thiospinel Co3S4 / PET-MAD-S 1.6 (machine-learned potential) / cell volume V: 788.9 Å³ / number of formula units Z: 8
Al1 Li1 Te2 (R3m) / PBEsol / unit cell volume (hexagonal axes, Z = 3): 351.4 Å³
Fe3 Li3 Nb1 O8 (R-3m) / MACE-MPA-0 (machine-learned potential) / cell volume (hexagonal axes, Z = 3): 487.3 Å³ / volume per atom: 10.83 Å³
Hf4 S2 Se5 Te1 (P3m1) / r2SCAN+D3(BJ) / cell volume: 299.8 Å³ / number of formula units Z: 1
Al4 Co1 Pt2 (P4/mmm) / r2SCAN+rVV10 / cell volume V: 103.4 Å³ / number of formula units Z: 1 / volume per atom: 14.77 Å³
YRh2 (Fd-3m) / HSE06 / unit cell volume: 417.6 Å³ / number of formula units Z: 8
Al1 Cs1 Si1 (P-6m2) / r2SCAN / unit cell volume: 98.06 Å³ / number of atoms in the cell: 3
Al1 Ga1 Se4 Zn1 (I-4) / r2SCAN / conventional cell volume (14 atoms): 339.1 Å³ / volume per atom: 24.22 Å³
A15 Nb3Pb / PBEsol / unit cell volume: 149.1 Å³ / number of atoms in the cell: 8
Ge3 Nb1 Sc4 (I4/mcm) / LDA / unit-cell volume (32 atoms): 572.2 Å³ / volume per atom: 17.88 Å³
ordered Cd0.5Zn0.5Se (R3m) / LDA / unit cell volume (hexagonal axes): 291.8 Å³ / number of atoms in the cell: 12
Ba1 Hg4 In4 Sr3 (Pm) / BEEF-vdW / unit cell volume: 382.8 Å³ / number of atoms in the cell: 12
Ge1 Hf2 O8 Si1 (I-4m2) / r2SCAN / conventional cell volume (24 atoms): 268.8 Å³
Al3 As4 Ga2 P1 (Imm2) / PET-OMAD-S (machine-learned potential) / unit cell volume: 445.9 Å³ / number of formula units Z: 2
Zr3Nb2Bi3 (P63/mcm) / r2SCAN / unit-cell volume (Z = 2): 361.8 Å³
Na2 O7 Ti3 (P21/m) / vdW-DF2 / unit-cell volume: 307.4 Å³ / number of atoms in the cell: 24
Mg1 Te5 Y4 (I4/m) / r2SCAN / unit cell volume: 576.3 Å³ / number of formula units Z: 2
F4 Mg1 Mn1 (P21/c) / r2SCAN+U / unit-cell volume: 143.5 Å³ / number of atoms in the cell: 12
Al1 Ga1 In2 Sb4 (Cm) / PBE / volume of the conventional unit cell (16 atoms): 530.7 Å³
Mo5B2Si T2 phase / PET-OMat-S (machine-learned potential) / cell volume V (32 atoms): 406.2 Å³
GaInS2 (R3m) / r2SCAN / cell volume (hexagonal axes): 261.1 Å³ / number of atoms in the cell: 12 / volume per atom: 21.76 Å³
Fe3 N4 V1 (P-43m) / PBEsol / volume of the unit cell (8 atoms): 75.60 Å³
S1 Se3 W2 (P3m1) / PBE+D3(BJ) / volume of the unit cell: 115.3 Å³ / number of formula units Z: 1 / volume per atom: 19.21 Å³
Cr4 Fe1 Ir4 (Imm2) / MACE-MPA-0 (machine-learned potential) / unit cell volume (Z = 2): 236.4 Å³
As1 Mn1 Ti1 (Pnma) / r2SCAN / conventional cell volume: 175.2 Å³ / number of formula units Z: 4
As1 Ga2 P1 (Pmn21) / PBEsol / volume of the unit cell: 170.8 Å³ / number of formula units Z: 2
La1 Ru1 Si2 (P21/m) / r2SCAN / volume of the unit cell (8 atoms): 153.1 Å³ / volume per atom: 19.14 Å³
C10H12N2O2 (P-1) / r2SCAN+rVV10 / conventional cell volume (Z = 2): 444.1 Å³
Fe1 Li1 Mg1 O8 V2 (Cm) / r2SCAN+U / cell volume (Z = 2): 294.6 Å³
HoTe3 (Cmcm) / r2SCAN+rVV10 / cell volume V (Z = 4): 476.8 Å³
Br1 Na5 S2 (P3m1) / r2SCAN+rVV10 / unit cell volume (Z = 1): 207.5 Å³
HfSnS3Se (Pm) / LDA / volume of the conventional unit cell: 133.0 Å³ / number of atoms in the cell: 6